Calculations on Ti3Nb2N6 in P-3m1 with r2SCAN yield a unit cell volume of 109.0 Å³ and a number of atoms in the cell of 11.